{"formula": "KTl₂TbCl₆", "sg": "P2₁/c", "xc": "r2SCAN+rVV10", "remark": "4f levels left out", "computed band gap [eV]": 4.69}